Simulation summary

With r2SCAN, we obtain for PtRh2O4 (I41/amd, #141) an average volume per atom of 11.2 Å3/atom. With r2SCAN+U+V (U and V by linear response), we obtain for Mn4NBr5 (P-3m1, #164) (element: Mn) a band gap calculated with r²SCAN+U+V of 1.21 eV. Calculations on CaBe2N2 (I4/mcm, #140) with r2SCAN+rVV10 yield a crystallographic density Dx of 2.72 g/cm^3, an energy relative to competing phases of 22 meV per atom and a cohesive energy (E_coh) of 5.21 eV atom⁻¹. With PBEsol, we obtain for a neutral Cs vacancy in CsCd4As3 (R-3m) (32-atom cell, from the pure elements) an energy of formation of 2.08 eV. With PBEsol, we obtain for KLaTe2 (R-3m, #166) a harmonic average of the effective mass of holes over crystal directions of 0.464 mₑ. Calculations on ordered Hf0.5Zr0.5Se3 (Pm, #6) with r2SCAN yield a conduction-band effective mass of 0.32 mₑ. With HSE06, we obtain for Bi2ZrB2O8 (R-3m, #166) a theoretical minimum direct band gap of 4.38 eV. Calculations on MgC2O4 (P21/c, #14) with HSE06 yield a theoretical band gap of 5.45 eV.